Calculated properties

La2Se [Cmc21] | SevenNet-0 (machine-learned potential) | conventional cell volume (Z = 4): 400.3 Å³